Calculated properties

Ca3ZrPd4 (P4/mmm)
functional: r2SCAN
convex hull distance ΔE_hull: 12 meV per atom
E_coh: 4.22 eV/atom
total density of states (TDOS) at EF: 0.44 per eV per atom
bare Sommerfeld coefficient: 8.32 mJ/(mol K²)
volumetric mass density: 6.30 g/cm^3

hexagonal Fe3Cu (P6_3/mmc, no. 194)
functional: PBEsol+DMFT
γel: 122.84 mJ/(mol K²)

monoclinic SbTeSe4 (P2/m, no. 10)
functional: r2SCAN+rVV10, harmonic
ratio of the frequencies just above and just below the lowest phonon gap in r2SCAN (1 for a gapless spectrum): 1
zero-point energy (r2SCAN): 20.9 meV per atom
S_vib(298 K, r2SCAN): 258.6 J/(mol K)

monoclinic Sr2CaReO6 (P2_1/c, no. 14)
functional: r2SCAN
convex hull distance ΔE_hull: 0.0 meV per atom
E_coh: 5.78 eV/atom
total density of states (TDOS) at EF: 0.12 per eV per atom
bare Sommerfeld coefficient: 2.8 mJ/(mol K²)
volumetric mass density: 6.01 g/cm^3
ΔEf with SOC: -2.754 eV/atom

Sc6ZnP2 (P-62m)
functional: r2SCAN
convex hull distance ΔE_hull: 70 meV per atom
E_coh: 4.42 eV/atom
total density of states (TDOS) at EF: 0.46 per eV per atom
bare Sommerfeld coefficient: 9.63 mJ/(mol K²)
volumetric mass density: 3.73 g/cm^3

tetragonal Hf4NbC4 (I4/m, no. 87), biaxially strained by -2% in the (001) plane
functional: PBEsol+DMFT
γel: 12.330 mJ/(mol K²)

orthorhombic Pt3Ge (Imma, no. 74)
functional: r2SCAN
convex hull distance ΔE_hull: 9 meV per atom
E_coh: 5.54 eV/atom
total density of states (TDOS) at EF: 0.19 per eV per atom
bare Sommerfeld coefficient: 1.76 mJ/(mol K²)
volumetric mass density: 17.79 g/cm^3
ΔEf with SOC: -0.276 eV/atom

triclinic Li3CuU2Se6 (P-1, no. 2)
functional: r2SCAN
convex hull distance ΔE_hull: 33 meV per atom
E_coh: 4.23 eV/atom
total density of states (TDOS) at EF: 0.18 per eV per atom
bare Sommerfeld coefficient: 5.2 mJ/(mol K²)
volumetric mass density: 6.10 g/cm^3
ΔEf with SOC: -1.341 eV/atom